Calculated properties

When PbGa2O5 (space group P21/c) is calculated with HSE06, the formation energy per atom is -1.43 eV atom⁻¹.

When InLiGe2Se6 (space group Cc) is calculated with HSEsol, the static dielectric constant is 8.9.

We ran HSE06 on AlIn2P2Sb (space group P3m1) and found that its volume per atom is 26.7 Å³/atom.

When the (131) face of Mo2CsO6 (space group Cmmm) is calculated with r2SCAN, the surface energy σ is 0.53 J m⁻².

We ran r2SCAN on Sc2Mn12GaGe11 (space group P-6m2) and found that its EFG Vzz (Sc) is -0.78 ×10²¹ V/m², its scandium electric field gradient (EFG) asymmetry parameter is 0.00, its Sc quadrupolar coupling constant CQ (absolute value) is 4.17 MHz, its frequency of the uppermost Sc NQR line is 0.893 MHz, its EFG Vzz (Ga) is -15.7 ×10²¹ V/m² and its gallium electric field gradient (EFG) asymmetry parameter is 0.00.

We ran r2SCAN+rVV10 on MoSi2N4 monolayer contacted by TaS2 and found that its work of adhesion W_adh for rigid separation is 0.322 J m⁻², its vertical distance between the monolayer and the surface is 3.297 Å, its work function Φ of the contact is 6.135 eV and its vacuum level shift on adding the 2D layer is -0.682 eV.

When Zn2Ba3Si2 (space group C2/m) is calculated with r2SCAN (remark: metallic, and in good metals electrons carry most of the heat), the bulk-to-shear modulus ratio is 2.23, the longitudinal speed of sound is 3.13 km/s, the transverse wave speed cT is 1.66 km/s, the average speed of sound is 1.86 km/s, the Debye temperature is 177 K and the minimal lattice thermal conductivity (k_min) is 0.37 W/(m K).

When Cs2Bi2PaS6 (space group C2/m) is calculated with r2SCAN+rVV10, the me* (DOS) is 2.0 m₀, the effective density of states in the conduction band at 300 K is 7.3e+19 cm^-3, the energy offset of the next same-spin conduction band is 0.12 eV, the absolute energy difference between the majority- and minority-spin conduction band edges is 0.03 eV, the density of states effective mass of holes is 18 m₀ and the effective density of states in the valence band at 300 K is 1.9e+21 cm^-3.

When C11H10N2O (space group Cc) is calculated with r2SCAN+rVV10, the electron occupation of the 2p subshell per nitrogen atom is 3.4 and the mean energy of the filled nitrogen 2p states measured from the valence band edge is -4.29 eV.

We ran r2SCAN on Fe4Sb (space group I4/mmm) and found that its formation energy per atom is 0.18 eV atom⁻¹.

When Bi2Se3 monolayer contacted by TiC (100) is calculated with r2SCAN+rVV10, the work of adhesion W_adh for rigid separation is 0.435 J m⁻², the vertical distance between the monolayer and the surface is 3.013 Å, the work function Φ of the contact is 4.569 eV and the vacuum level shift on adding the 2D layer is 0.141 eV.

We ran r2SCAN+rVV10 with HSE06 band edges on hexagonal GaN (10-10)/MgTe2 (100) and found that its valence band discontinuity ΔEv (positive if higher in the film) is -1.69 eV and its conduction band discontinuity ΔEc (positive if higher in the film) is -0.23 eV.

We ran r2SCAN+rVV10 on FeOCl-type titanium nitride bromide (at 600 K) and found that its median group velocity vg of the heat carriers in the most thermally resistive direction is 1.7 km/s and its median phonon scattering time for heat-carrying modes in the direction of poorest heat conduction is 27 ps.

We ran r2SCAN on the (011) face of AlHf3N (space group Cmcm) and found that its vacuum work function is 3.76 eV.

When electrons in KNO2 (space group Cm) is calculated with r2SCAN with spin–orbit coupling (remark: The electrons are so heavy that they may hop rather than move in bands, which the calculation assumes), the S at carrier concentration 1e+18 cm⁻³ and T = 300 K is -803 μV K⁻¹, the S at carrier concentration 1e+19 cm⁻³ and T = 300 K is -605 μV K⁻¹, the S at carrier concentration 1e+20 cm⁻³ and T = 300 K is -406 μV K⁻¹ and the S at carrier concentration 1e+21 cm⁻³ and T = 300 K is -210 μV K⁻¹.

When TlAuTi (space group F-43m) (temperature: 300) is calculated with r2SCAN, the κL,c(300 K) from DFT (r2SCAN) + phonon BTE is 8.29 W/(m K).